First-principles data

According to DFT (PBEsol), ReCoP in Pnma has a cell volume V (12 atoms) of 139.1 Å³.

At the DFT (PBEsol) level, ThSbTe in No. 129 shows a unit cell volume of 173.3 Å³ and a number of formula units Z of 2.

At the optPBE-vdW level, InSnS3 in P-31m shows a conventional cell volume (10 atoms) of 259.2 Å³.

According to HSE03, CaAg₂ in No. 191 has a volume of the conventional unit cell of 73.57 Å³ and a number of formula units Z of 1.

At the r2SCAN meta-GGA level, HfTiSb in No. 129 shows a volume of the unit cell of 120.4 Å³, a number of atoms in the cell of 6 and a volume per atom of 20.07 Å³.

According to r2SCAN+U, Li4MnSi2O7 in Cc has a volume of the unit cell of 575.1 Å³ and a number of formula units Z of 4.

At the r2SCAN+rVV10 level, ZrPdS₄ in No. 10 shows a unit-cell volume (Z = 1) of 123.3 Å³.

According to PET-MAD-S 1.6 (machine-learned potential), MgZrAu₂ in No. 194 has a conventional cell volume of 154.7 Å³ and a number of atoms in the cell of 8.

According to MACE-MPA-0 (machine-learned potential), GdPtHgMg in F-43m has a cell volume of 342.9 Å³ and a number of formula units Z of 4.

According to r2SCAN meta-GGA, Sr₂ZrTiO₆ in No. 123 has a unit-cell volume of 131.9 Å³ and a number of formula units Z of 1.

According to optPBE-vdW, Au₂HgSiSTe₃ in No. 8 has a cell volume V (Z = 2) of 475.0 Å³.

According to PBE+U, Li₂PtMnF₇ in No. 74 has a cell volume of 597.5 Å³, a number of atoms in the cell of 44 and a volume per atom of 13.58 Å³.

According to r2SCAN+rVV10, NaCl-type SrTe has a conventional cell volume (8 atoms) of 296.2 Å³.

At the DFT (PBEsol) level, CaZnOS in No. 186 shows a unit cell volume of 135.9 Å³ and a number of formula units Z of 2.

At the MACE-MPA-0 (machine-learned potential) level, InGaB₂P₃Sb in No. 8 (remark: doubtful: it relaxed to a cell whose proportions differ from the given one's by over 8%) shows a volume of the unit cell of 293.8 Å³ and a number of atoms in the cell of 16.

According to r2SCAN+U, CsMnPuF6 in P312 has a conventional cell volume of 197.5 Å³ and a number of formula units Z of 1.

According to PET-OMat-S (machine-learned potential), antiperovskite Sc₃InN in No. 221 has a cell volume V (Z = 1) of 89.49 Å³ and a volume per atom of 17.90 Å³.

According to DFT (PBE), ordered Hf₀.₂₅Zr₀.₇₅Si in No. 25 has a unit cell volume (8 atoms) of 145.4 Å³.

At the DFT (PBE) level, NbW in No. 67 shows a unit cell volume (8 atoms) of 136.2 Å³.

At the r2SCAN+rVV10 level, 3R-AgFeO₂ shows a cell volume V (hexagonal axes, 12 atoms) of 146.8 Å³.

According to PET-OMat-S (machine-learned potential), InGa₂P₂Sb in No. 8 has a unit cell volume of 617.4 Å³ and a number of formula units Z of 4.

At the SevenNet-l3i5 (machine-learned potential) level, ZrPbO₄ in No. 119 shows a unit cell volume of 190.4 Å³, a number of formula units Z of 2 and a volume per atom of 15.86 Å³.

At the r2SCAN meta-GGA level, NaPt2PbSb in P4/nmm shows a unit cell volume (10 atoms) of 236.5 Å³.

At the DFT (PBEsol) level, Co₃GaSnS₂ in No. 166 shows a unit cell volume (hexagonal axes, Z = 3) of 298.6 Å³.

According to r2SCAN meta-GGA, Ga₂SeTe₂ in No. 44 has a unit-cell volume of 302.2 Å³ and a number of atoms in the cell of 10.

According to HSE06+D3, ordered Sn₀.₇₅Ge₀.₂₅SSe in No. 6 has a unit cell volume (12 atoms) of 290.6 Å³ and a volume per atom of 24.22 Å³.

According to r2SCAN meta-GGA, Cd₂OS in No. 36 has a unit cell volume (Z = 4) of 304.0 Å³.

According to MACE-MPA-0 (machine-learned potential), Co₂Cu₇Sn₃ in No. 44 has a cell volume (Z = 2) of 334.3 Å³.

According to DFT (PBE), LiSc₂Ag in No. 129 has a conventional cell volume of 164.2 Å³ and a number of atoms in the cell of 8.

According to DFT (PBEsol), ZnIr₂Ge in No. 225 has a conventional cell volume (Z = 4) of 219.5 Å³ and a volume per atom of 13.72 Å³.

At the PBE+D3(BJ) level, AlBP2 in P-3m1 shows a cell volume V of 113.8 Å³ and a number of atoms in the cell of 8.

At the DFT (PBEsol) level, SrGa4 in Fmmm shows a unit cell volume of 410.8 Å³ and a number of formula units Z of 4.